Calculated properties

PBEsol predicts that lonsdaleite silicon has a cell volume (4 atoms) of 81.07 Å³.
r2SCAN predicts that Ga3CuSr2 in Fmmm, no. 69 has a unit-cell volume (48 atoms) of 1186 Å³ and a volume per atom of 24.70 Å³.
PET-OMat-S (machine-learned potential) predicts that RuTi6TeSe in P-6, no. 174 has a unit cell volume of 153.7 Å³, a number of atoms in the cell of 9 and a volume per atom of 17.08 Å³.
r2SCAN+rVV10 gives Mg3Te2Se in Cmc21 a cell volume (Z = 4) of 737.8 Å³.
PBEsol predicts that Ba3Fe2CuO8 in Pmmm has a unit cell volume of 177.5 Å³, a number of atoms in the cell of 14 and a volume per atom of 12.68 Å³.
AM05 gives Al2GaB2Sb5 in R3m, no. 160 a volume of the conventional unit cell (hexagonal axes) of 735.2 Å³, a number of formula units Z of 3 and a volume per atom of 24.51 Å³.
SevenNet-0 (machine-learned potential) gives Al4Ga3InN8 in P3m1, no. 156 a conventional cell volume of 187.0 Å³ and a number of formula units Z of 1.
PBE gives AgPtSr2 in Amm2, no. 38 a cell volume V (Z = 2) of 232.8 Å³ and a volume per atom of 29.10 Å³.
r2SCAN predicts that Rb3LuV2O8 in P-3m1 has a unit-cell volume of 239.7 Å³ and a number of atoms in the cell of 14.
r2SCAN+rVV10 predicts that TiTlLiF6 in P312, no. 149 has a cell volume of 138.3 Å³, a number of formula units Z of 1 and a volume per atom of 15.37 Å³.
rev-vdW-DF2 predicts that Zr2TiS5Se in Cm, no. 8 has a cell volume V of 390.9 Å³ and a number of atoms in the cell of 18.
OFR2 gives Au2ScCdSi2 in P-6m2, no. 187 a unit-cell volume of 106.8 Å³ and a number of formula units Z of 1.